Simulation summary

B4 MgO(10-10) slab, film thickness 5.7 Å by DFT (PBEsol) -> conduction band minimum below the vacuum level 2.64 eV [observed: MgO (rocksalt, Fm-3m): surface electron affinity = 0.85 eV (300 K)]
InGaPSb in P3m1, (11-20) surface, 4.3 Å film by r2SCAN meta-GGA -> conduction band minimum below the vacuum level 3.81 eV